DFT results

Ba2RuO5 (space group I4mm) (temperature: 300) was studied in Boltzmann equation in the hybrid HSE06, where its direction-averaged lattice thermal conductivity κ_lat at room temperature from the HSE06 phonon BTE equals 1.46 W m⁻¹ K⁻¹, its HSE06 Boltzmann-transport lattice thermal conductivity κ_l along the poorest-conducting direction at room temperature equals 1.36 W m⁻¹ K⁻¹, its ratio of maximum to minimum directional lattice thermal conductivity at room temperature from the Boltzmann transport equation with HSE06 equals 1.11, its HSE06-BTE average phonon linewidth normalized by frequency at room temperature equals 5.32 % and its HSE06 BTE fraction of phonon thermal conductivity arising from intermode tunneling at room temperature equals 13.17 %. Ta4Cu2O11 (space group C2/c, No. 15) (temperature: 300) was studied in Boltzmann equation in the hybrid HSE06, where its direction-averaged lattice thermal conductivity κ_lat at room temperature from the HSE06 phonon BTE equals 2.55 W m⁻¹ K⁻¹, its HSE06-BTE average phonon linewidth normalized by frequency at room temperature equals 2.87 % and its HSE06 BTE fraction of phonon thermal conductivity arising from intermode tunneling at room temperature equals 24.99 %. Within Boltzmann equation in the hybrid HSE06, YSi8O (space group R-3m, No. 166) (temperature: 300) is found to have a direction-averaged lattice thermal conductivity κ_lat at room temperature from the HSE06 phonon BTE of 30.88 W m⁻¹ K⁻¹, a HSE06 Boltzmann-transport lattice thermal conductivity κ_l along the poorest-conducting direction at room temperature of 13.48 W m⁻¹ K⁻¹, a ratio of maximum to minimum directional lattice thermal conductivity at room temperature from the Boltzmann transport equation with HSE06 of 2.94, a HSE06-BTE average phonon linewidth normalized by frequency at room temperature of 0.60 % and a HSE06 BTE fraction of phonon thermal conductivity arising from intermode tunneling at room temperature of 1.46 %. Within Boltzmann equation in the hybrid HSE06, Be7SiN6 (space group Pmm2) (temperature: 300) is found to have a direction-averaged lattice thermal conductivity κ_lat at room temperature from the HSE06 phonon BTE of 43.54 W m⁻¹ K⁻¹, a HSE06 Boltzmann-transport lattice thermal conductivity κ_l along the poorest-conducting direction at room temperature of 30.44 W m⁻¹ K⁻¹, a ratio of maximum to minimum directional lattice thermal conductivity at room temperature from the Boltzmann transport equation with HSE06 of 1.98, a HSE06-BTE average phonon linewidth normalized by frequency at room temperature of 0.76 % and a HSE06 BTE fraction of phonon thermal conductivity arising from intermode tunneling at room temperature of 1.21 %. Within Boltzmann equation in the hybrid HSE06, CoBO3 (space group R-3c, No. 167) (temperature: 300) is found to have a direction-averaged lattice thermal conductivity κ_lat at room temperature from the HSE06 phonon BTE of 71.07 W m⁻¹ K⁻¹, a HSE06 Boltzmann-transport lattice thermal conductivity κ_l along the poorest-conducting direction at room temperature of 66.18 W m⁻¹ K⁻¹, a ratio of maximum to minimum directional lattice thermal conductivity at room temperature from the Boltzmann transport equation with HSE06 of 1.11, a HSE06-BTE average phonon linewidth normalized by frequency at room temperature of 0.40 % and a HSE06 BTE fraction of phonon thermal conductivity arising from intermode tunneling at room temperature of 0.00 %.